DFT results

Ca(OH)Cl in P63mc
functional: HSE06+D3
volume of the conventional unit cell (Z = 2): 123.2 Å³

orthorhombic Zr2SiPb in Pmn21
functional: DFT-PBEsol
volume of the unit cell: 165.7 Å³
number of atoms in the cell: 8
volume per atom: 20.72 Å³

cubic CoCrTa2 in Fm-3m
functional: DFT-PBEsol
unit cell volume: 225.8 Å³
number of atoms in the cell: 16

rhombohedral BiCaO3 in R3
functional: DFT-r2SCAN
conventional cell volume (hexagonal axes, Z = 6): 446.1 Å³
volume per atom: 14.87 Å³

trigonal UHgKCl6 in P-31c
functional: r2SCAN+rVV10
volume of the unit cell (18 atoms): 622.1 Å³
volume per atom: 34.56 Å³

orthorhombic Sn3Cd2Sr3 in Cmcm
functional: DFT-r2SCAN
volume of the conventional unit cell (32 atoms): 983.0 Å³
volume per atom: 30.72 Å³

FePd in P4/mmm
functional: DFT-r2SCAN
unit cell volume: 81.60 Å³
number of formula units Z: 3
volume per atom: 13.60 Å³

hexagonal niobium monosulfide (NbS) in P-6m2
functional: DFT-r2SCAN
unit cell volume: 31.26 Å³
number of formula units Z: 1

hexagonal InNiLa2O6 in P63/mcm
functional: r2SCAN+U
unit cell volume: 320.4 Å³
number of formula units Z: 2

RbNdP4O12 in P21/c
functional: DFT-r2SCAN
cell volume: 1012 Å³
number of formula units Z: 4

monoclinic GeBr5Cl in C2
functional: rev-vdW-DF2
unit-cell volume: 486.9 Å³
number of formula units Z: 2

orthorhombic sodium phosphate monobasic (NaH2PO4) in Fdd2
functional: DFT-r2SCAN
unit cell volume (64 atoms): 622.4 Å³
volume per atom: 9.726 Å³

triclinic niobium oxide arsenate (NbAsO5) in P-1
functional: DFT-r2SCAN
volume of the unit cell: 148.0 Å³
number of atoms in the cell: 14
volume per atom: 10.57 Å³

orthorhombic Al6CuNi2Pt3 in Cmmm
functional: vdW-DF-C09
volume of the conventional unit cell: 325.1 Å³
number of atoms in the cell: 24

LaLuPS in R3m
functional: optB88-vdW
unit cell volume (hexagonal axes, 12 atoms): 279.8 Å³

trigonal LaLiS2 in P-3m1
functional: DFT-r2SCAN
unit cell volume: 95.58 Å³
number of atoms in the cell: 4
volume per atom: 23.89 Å³

monoclinic BiAuO2 in P21/m
functional: MACE-MPA-0+D3(BJ) (machine-learned potential)
cell volume V (Z = 2): 139.5 Å³
volume per atom: 17.44 Å³

BiAlPAs in Cm
functional: DFT-r2SCAN
unit cell volume: 436.5 Å³
number of formula units Z: 4
volume per atom: 27.28 Å³

tetragonal Ti2Ca2BaO7 in I4/mmm
functional: DFT-r2SCAN
unit cell volume (Z = 2): 303.1 Å³

tetragonal Ni2MnSi in P42/mmc
functional: PET-OMat-S (machine-learned potential)
remark: not the ground state
unit cell volume: 186.0 Å³
number of formula units Z: 4

monoclinic rhodium silicide (RhSi) in P21/c
functional: PET-OMATPES (a learned potential that was trained on r2SCAN), at its own relaxed structure and not DFT's
unit cell volume (8 atoms): 106.4 Å³
volume per atom: 13.30 Å³

cubic ZnCd3Te4 in P-43m
functional: r2SCAN+rVV10
unit cell volume: 273.4 Å³
number of formula units Z: 1

CrNi8Ga in P4/m
functional: r2SCAN+rVV10
cell volume (10 atoms): 108.4 Å³

AlNiCu in P4mm
functional: DFT-HSE06
volume of the conventional unit cell: 72.73 Å³
number of atoms in the cell: 6